First-principles data

KMo₂S₄ (potassium molybdenum sulfide) in P2 by r²SCAN => mean Bader charge (K) 0.84 e, mean Bader charge (Mo) 1.33 e, mean Bader charge (S) -0.87 e
Ac2AgPuO8 in P-1 by r²SCAN => hole mass (at 19° from [1−10]) 2.7 m_e, hole mass (at 11° from [101]) 8.4 m_e, hole mass (at 25° from [110]) 14 m_e
NbSe₄ (niobium selenide) in P4/mcc by r²SCAN => volume 23 Å³/atom
Cu₂GeS₂Se in Imm2 by r²SCAN => density of states within about 0.2 eV of the Fermi level 0.039 states/eV per atom
CaLa2ScTe4 in P2/m by r²SCAN+rVV10 => electrons per atom (filled shells, La 5d) 2.3, electrons per atom (filled shells, La 4f) 0.2, band centre from the Fermi level (filled shells, La 4f) -2.17 eV, electrons per atom (filled shells, Sc 3d) 1.9, band centre from the Fermi level (filled shells, Sc 3d) -2.60 eV, electrons per atom (filled shells, Te 5s) 1.7
CsAgO₂ (cesium silver oxide) in Cmcm by r²SCAN => electron density of states mass 7.8 m_e, effective density of conduction states at 300 K 5.5e+20 per cm³, distance to the next conduction band 0.00 eV, hole mass 2.9 m_e, hole density of states mass 7.2 m_e, effective density of valence states at 300 K 4.8e+20 per cm³
Hf₂InP (hafnium indium phosphide) in P6₃/mmc, (101̄1) facet by r²SCAN => surface energy 1.4 J/m2
YCo2NiB in P4/mmm by HISS (remark: doubtful: a missing or small moment may come from starting with too little spin, or none) => density of states within about 0.2 eV of the Fermi level 0.117 states/eV per atom, shear modulus (Hill average) 86.09 GPa, Young's modulus (Hill average) 224.4 GPa, elastic constant C11 360.8 GPa, elastic constant C12 129.4 GPa, elastic constant C13 88.16 GPa